Formula, Symmetry, Case, Method, Remark, Result
CaY2Ru, P4/mmm, "(110) surface plane, t_film = 7.2 Å", r2SCAN+rVV10, -, computed E_gap 0.00 eV
Sr3Al2P4, C2/c, "C_P defect, 8f (0.16, 0.08, 0.58), growth conditions giving the lowest defect formation energy", r2SCAN with HSE06 band edges, -, formation energy E_f of the defect with charge +3 for a Fermi level at the top of the valence band 1.89 eV; formation energy E_f of the defect with charge +2 for a Fermi level at the top of the valence band 1.66 eV; formation energy E_f of the defect with charge 0 for a Fermi level at the top of the valence band 2.20 eV; formation energy E_f of the defect with charge -1 for a Fermi level at the top of the valence band 2.78 eV
R-3m Y2C(0001) on Fd-3m Ag2MoO4(111), -, -, r2SCAN+rVV10, this method failed a lab check: work of separation, work of separation (WoS) 3.86 J m⁻²
CaLaRhCu, Amm2, -, r2SCAN meta-GGA, -, EFG tensor eigenvalue Vzz for Ca -1.11 ×10²¹ V/m²; η of the EFG at Ca 0.22; absolute value of the nuclear quadrupole coupling constant of calcium 1.10 MHz; highest pure quadrupole resonance frequency of calcium 0.234 MHz; EFG tensor eigenvalue Vzz for La -3.28 ×10²¹ V/m²; η of the EFG at La 0.06
Sc6CoBi2, P-62m, -, r2SCAN meta-GGA, -, absolute value of the nuclear quadrupole coupling constant of bismuth 17.6 MHz; highest pure quadrupole resonance frequency of bismuth 2.94 MHz
Cs2CuNbOTe3, P21/c, Sb on Te's site, "r2SCAN, against HSE06's band edges", -, acceptor ionization energy 1.35 eV; depth ΔE of the deepest defect level from the closer of Ec and Ev 0.85 eV
Zr5Sb3As, P63/mcm, -, PBEsol + spin-orbit coupling, -, intraband plasma frequency Ωp 3.0 eV; rms Fermi velocity 0.33 ×10⁶ m/s; electronic density of states N(EF) for both spin directions 0.65 per eV per atom; electron-phonon interaction constant λel-ph 0.56; transport e-ph coupling strength (λtr) 0.56; energy below which phonons contribute 50% of the transport coupling constant λtr 16 meV
EuIn2P2, P63/mmc, -, r2SCAN+rVV10, -, C11 116 GPa; C12 34.9 GPa; C13 35.3 GPa; C33 104 GPa; C44 34.5 GPa
VCrMn2, Fm-3m, -, r2SCAN + spin-orbit coupling, -, net spin magnetization 0.21 T
Cs2(SH)Cl, P4/nmm, -, r2SCAN+rVV10, -, E_hull 13 meV/atom; crystal binding energy relative to isolated atoms 3.16 eV/atom; density ρ 3.83 g/cm³
RuCo2GeSi2, Amm2, -, DFT (PBEsol), -, volume per atom 11.7 Å³/atom
CuNiF4, Pc, -, r2SCAN+U, -, magnetic moment per atom 0.00 μB/atom
Si2S3, R-3, -, rev-vdW-DF2, -, volume per atom 20.1 Å³/atom
MnP-type ZrTe, -, -, r2SCAN meta-GGA, without LO-TO splitting, highest Γ-point phonon frequency 207 1/cm
SrBe11Se12, P-31m, -, HSE06 hybrid DFT, -, computed Eg (direct) 1.00 eV; density ρ 4.74 g/cm³
CaIrCuSi2, I-4m2, -, r2SCAN meta-GGA, -, EFG tensor eigenvalue Vzz for Ca -0.99 ×10²¹ V/m²; η of the EFG at Ca 0.00; absolute value of the nuclear quadrupole coupling constant of calcium 0.973 MHz; highest pure quadrupole resonance frequency of calcium 0.208 MHz; EFG tensor eigenvalue Vzz for Cu 2.41 ×10²¹ V/m²; η of the EFG at Cu 0.00